First-principles data

Formula  Symmetry  Functional  Result
AlGaIn2Sc4N8  Cm  GGA-PBEsol  unit cell volume 351.3 Å³; number of formula units Z 2
Sn3InSb  Imm2  r2SCAN+rVV10  cell volume V (Z = 4) 697.2 Å³
Cr2NiSe4  C2/m  r²SCAN  volume of the conventional unit cell (Z = 2) 263.1 Å³
cobalt monoboride  P-6m2  SCAN  volume of the conventional unit cell (2 atoms) 16.18 Å³
Os2TiZnSr4O12  P-1  r2SCAN+U  volume of the unit cell (20 atoms) 245.2 Å³
BaThO3  P4/mbm  r²SCAN  unit cell volume (Z = 2) 184.4 Å³; volume per atom 18.44 Å³
W5Ta4Ti  P4/mmm  PET-OMAD-S (machine-learned potential)  cell volume V (Z = 1) 163.3 Å³
laurite (ruthenium disulphide)  -  HSE  unit cell volume 175.6 Å³; number of formula units Z 4
Nb2TaTiN4  P4/mmm  GGA-PBEsol  volume of the unit cell (8 atoms) 81.87 Å³
HfInAgS4  P2/m  r2SCAN+rVV10  unit cell volume (7 atoms) 153.5 Å³
Si2OBr6  Pa-3  HSE  unit-cell volume (36 atoms) 1764 Å³
AlIn2Ir3  P4/mmm  r²SCAN  unit cell volume (6 atoms) 93.90 Å³